Compound & Symmetry & Case & Functional & Remark & Result \\
\hline
monoclinic Y₂(CN₂)₃ & No. 12 & Hf_Y defect, chemical potentials set by the host's decomposition products & r²SCAN with HSE06 band edges & further charges may be stable & E_f(q = -1, E_F = E_VBM) 6.49 eV \\
Mg3Si2O5(OH)4 & P63cm & - & HSE06 hybrid DFT & - & computed min. direct gap 6.28 eV; computed band gap including spin-orbit coupling 6.27 eV \\
Fm-3m Pt(111) on P42/nmc HfO2(001), fit 3 & - & - & r²SCAN+rVV10 & this method failed a lab check: work of separation & work of separation W_sep 1.47 J/m2 \\
monoclinic Ba₂Pd₂Cu & No. 15 & - & r2SCAN meta-GGA & - & perceptual lightness L* 72; a* 2; CIE b* 1; chroma C* 3 \\
two-layer In₂Te₅ slab & - & - & r²SCAN+rVV10 & - & normal traction–separation stiffness 43.1 GPa/nm; interlayer sliding stiffness 9.2 GPa/nm; vertical separation Δz from the lower layer's top atom to the upper layer's bottom atom 2.777 angstrom \\
rhombohedral ZnSiN₂ & No. 166 & under uniaxial strain of -0.5% in the [112̄0] direction & DFT (PBEsol) & - & volume per atom 9 Å^3/atom \\
CoAlCr4S8 & F-43m & - & r2SCAN meta-GGA & - & root-mean-square displacement of Co along one axis at 298 K 0.087 angstrom; root-mean-square displacement of Al along one axis at 298 K 0.079 angstrom; root-mean-square displacement of Cr along one axis at 298 K 0.075 angstrom; root-mean-square displacement of S along one axis at 298 K 0.078 angstrom \\
triclinic Cr₅VO₁₀ & No. 1 & - & r²SCAN+U & - & shear modulus of elasticity 109 GPa; Young modulus 278 GPa \\
triclinic C₁₄H₁₄N₂O₄ & No. 2 & - & r²SCAN+rVV10 & - & computed min. direct gap 3.18 eV \\
monoclinic Hf₂CuGe₂ & No. 12 & - & r2SCAN meta-GGA & - & DOS(E_F) (with SOC) 0.38 per eV per atom \\
Ca6PtO8 & Fm-3m & electrons & r²SCAN+SOC & - & 300 K Seebeck coefficient when doped to 1e+18 carriers per cubic centimeter -561 μV K⁻¹; 300 K Seebeck coefficient when doped to 1e+19 carriers per cubic centimeter -364 μV K⁻¹; 300 K Seebeck coefficient when doped to 1e+20 carriers per cubic centimeter -178 μV K⁻¹; 300 K Seebeck coefficient when doped to 1e+21 carriers per cubic centimeter -51 μV K⁻¹ \\
hexagonal Hf₂S & No. 194 & under uniaxial strain of +1.2% in the [112̄0] direction & HSE06 hybrid DFT & - & volume per atom 19 Å^3/atom \\
trigonal PrCrTeO₆ & No. 163 & calculated at 600 K & r²SCAN+U & - & third- to second-order force ratio F_3/F_2 in percent at classical thermal displacements 19; 100 × τ_4ph⁻¹/τ_total⁻¹ for heat-carrying modes 8; percentage contribution of tunneling to thermal conductivity 12 \\
tetragonal YScP₂ & No. 123 & - & r2SCAN meta-GGA & - & principal component of the electric field gradient at the yttrium site 0.33 ×10²¹ V/m²; yttrium electric field gradient (EFG) asymmetry parameter 0.00; principal component of the electric field gradient at the scandium site -0.24 ×10²¹ V/m²; scandium electric field gradient (EFG) asymmetry parameter 0.00; Sc quadrupolar coupling constant C_Q (absolute value) 1.29 MHz; highest pure quadrupole resonance frequency of scandium 0.277 MHz \\
cubic K₂Pb₂O₃ & No. 199 & - & HSE06 hybrid DFT & - & computed band gap E_g 2.3 eV \\
monoclinic Zn₂Sn₂AsP₃ & No. 5 & - & r2SCAN meta-GGA & - & NLO coefficient d_powder 89.5 pm/V; largest second-harmonic generation d coefficient for all-parallel polarisations 131 pm/V; Miller coefficient 0.085 pm/V \\